Computed values

La2YO3 in P-3m1 by r2SCAN+rVV10 -> cell volume (Z = 1) 94.74 Å³